| crystal | space group | case | theory | upper cut-off frequency enclosing 50% of the integrated spectral thermal conductivity κ(ω) [cm^-1] | upper cut-off frequency enclosing 90% of the integrated spectral thermal conductivity κ(ω) [cm^-1] |
|---|---|---|---|---|---|
| orthorhombic MgBa₂As₂ | Cmc2₁ | at a temperature of 600 K | r2SCAN+rVV10 | 34 | 85 |
| vasilite (Pd₁₆S₇) | - | at a temperature of 300 K | r2SCAN | 44 | 122 |
| cubic Pt₂Co₂O₇ | Fd3̄m | at a temperature of 600 K | r2SCAN+U | 73 | 255 |
| orthorhombic ScGe | Cmcm | at a temperature of 600 K | r2SCAN | 95 | 180 |